CoPtNi in P3m1 | CHGNet 0.3.0 (machine-learned potential) | volume of the unit cell (Z = 1): 38.29 Å³